Calculated properties

r2SCAN+U run on MnSb4O12 [P1] finished: maximum spin moment within an atomic sphere = 2.56 μB
HSE06 hybrid DFT run on orthorhombic Ba2SnOS3 [Immm] (remark: without LO-TO splitting) finished: highest phonon wavenumber at q = 0 (without LO–TO splitting) = 492 cm⁻¹
r2SCAN+rVV10 run on triclinic C13H10BrN3O [P-1] finished: average volume of carbon atoms by Bader partitioning = 9.5 Å3, average volume of hydrogen atoms by Bader partitioning = 6.2 Å3, average volume of oxygen atoms by Bader partitioning = 18.3 Å3, average volume of nitrogen atoms by Bader partitioning = 14.0 Å3, average volume of bromine atoms by Bader partitioning = 35.1 Å3
r2SCAN+rVV10 run on orthorhombic C2H6O2S [Cmcm] finished: first-neighbor distance r(C–H) = 1.09 Å, first-neighbor distance r(O–S) = 1.45 Å
r2SCAN meta-GGA run on LaFeRu [Imma] finished: G = 25.1 GPa, Young's modulus = 70.1 GPa, ν = 0.40, crystal density = 8.86 g/cm^3, bulk modulus of elasticity = 114 GPa, universal anisotropy factor A_U = 1.0
r2SCAN meta-GGA run on rhombohedral Li3PtIn3O8 [R-3m] finished: E above hull = 35 meV atom⁻¹, atomization energy per atom = 4.39 eV atom⁻¹, crystal density = 6.68 g/cm^3, formation energy per atom including spin-orbit coupling = -1.704 eV atom⁻¹
r2SCAN+rVV10 run on LiCl (100)/SrO (100) junction, coincidence cell 2 finished: interface separation energy = 0.370 J/m², d_min (film–substrate) = 1.87 Å, interface dipole Δ = 1.02 eV
r2SCAN meta-GGA run on orthorhombic Ba3Pb5 [Cmcm] finished: electronic DOS at the Fermi energy = 0.52 per eV per atom
r2SCAN+U run on trigonal BaMnTeO6 [P312], T = 300 K finished: median group velocity of heat-carrying phonons along the direction of highest thermal conductivity = 2.0 km s⁻¹, median lifetime of phonons carrying heat along the best-conducting direction = 11 ps
PBEsol+SOC run on fergusonite GdNbO4, (010) surface plane, 5.5 Å slab finished: magnetization M = 1.16 μB per atom
r2SCAN+rVV10 run on hexagonal CdSe (11-20)/YF3 (101) junction finished: interface separation energy = 0.353 J/m², d_min (film–substrate) = 2.36 Å, interface dipole Δ = 0.346 eV
r2SCAN meta-GGA run on orthorhombic MgPdTe [Pnma] finished: absorption cross section per unit volume of a small sphere in water from 400 to 700 nm = 8.7 μm²/μm³, absorption cross section per unit volume of a small sphere in water from 700 to 1350 nm = 3.1 μm²/μm³
PBE0 run on Ag3VSe4 [P-42m] finished: computed band-gap energy = 1.62 eV
r2SCAN meta-GGA run on monoclinic Sr2TaN3 [C2/c] finished: E above hull = 0.0 meV atom⁻¹, atomization energy per atom = 5.68 eV atom⁻¹, crystal density = 6.20 g/cm^3, formation energy per atom including spin-orbit coupling = -1.356 eV atom⁻¹
r2SCAN meta-GGA run on cubic MnGe [Pm-3m] finished: average volume per atom = 16.3 Å³/atom
r2SCAN meta-GGA run on NaZn13-type LaCu13 finished: closest Cu–Cu contact distance = 2.45 Å, first-neighbor distance r(La–Cu) = 3.35 Å
HSE06 hybrid DFT run on hexagonal ScTe [P63/mmc], bismuth atom occupying a scandium lattice site, 1 in every 16 substituted finished: substitution energy E_sub = 3.68 eV
r2SCAN meta-GGA run on monoclinic CaPt2Sn2 [P21/m] finished: Pt 5d orbital occupancy per atom = 9.1, centre of gravity of the occupied Pt 5d states with respect to the Fermi energy = -3.58 eV, Sn 5s orbital occupancy per atom = 1.5, centre of gravity of the occupied Sn 5s states with respect to the Fermi energy = -7.85 eV, Sn 5p orbital occupancy per atom = 2.9, centre of gravity of the occupied Sn 5p states with respect to the Fermi energy = -3.48 eV
r2SCAN meta-GGA run on orthorhombic Sr6Ir(CN2)2N3 [P21212], Mössbauer signal from 193Ir nuclei finished: Ir Mössbauer isomer shift with respect to iridium metal = 2.02 mm/s
r2SCAN shifted to the HSE06 gap run on tetragonal AgHg2AlS4 [I-42m] finished: static refractive index n(0) = 2.53, electronic contribution to the dielectric constant = 6.39, n(589 nm) = 2.76, double refraction at long wavelengths = 0.004, birefringence Δn at 589 nm = 0.048, direct optical absorption onset E_onset at 1 μm⁻¹ = 1.66 eV
mBEEF run on orthorhombic Rb2TlAsO4 [Imm2] finished: electron effective mass m* = 0.77 m_e
GW (G₀W₀@r2SCAN) run on rhombohedral HgAsP [R3m] finished: computed band-gap energy = 1.08 eV
r2SCAN+rVV10 run on cubic In3AlAs4 [P-43m] finished: 1D u_rms(In) at 298 K = 0.107 Å, 1D u_rms(Al) at 298 K = 0.100 Å, 1D u_rms(As) at 298 K = 0.098 Å
r2SCAN+U run on tapiolite-(Mn) (MnTa2O6), T = 300 K finished: κ_L along a in a single 100 nm grain = 4.9 W m-1 K-1, b-axis lattice thermal conductivity of a single 100 nm grain = 4.9 W m-1 K-1, lattice thermal conductivity along the c axis within a single 100 nm grain = 4.0 W m-1 K-1